At the MACE-MPA-0 (machine-learned potential) level, CuAu₂In₂ (P-3m1, no. 164) shows a unit cell volume of 102.5 Å³ and a number of formula units Z of 1.
At the PET-OMat-S (machine-learned potential) level, AlTe (I4/mcm) shows a unit cell volume of 456.9 Å³ and a number of atoms in the cell of 16.
At the r²SCAN+D3(BJ) level, Ga₂SeS (R3m, no. 160) shows a unit cell volume (hexagonal axes) of 276.7 Å³ and a number of formula units Z of 3.
According to HSE06, Sr₂CdGeN (P2₁/m, no. 11) has a unit cell volume of 251.5 Å³ and a number of formula units Z of 2.